First-principles data

ordered AgBTe1.5Se0.5 (C2, no. 5) was studied in DFT (LDA), where its directionally averaged hole effective mass (harmonic mean) equals 0.201 m₀ and its highest phonon frequency at q = 0 for the cell used in the calculation equals 562.8 cm-1. SmMnSi (P4/nmm, no. 129) was studied in PBEsol+U, where its calculated band gap equals 0.00 eV.